{"compound": "rhombohedral RbMgAs3O6", "space_group": "R3", "method": "PBEsol", "formation energy per atom [eV per atom]": -1.55}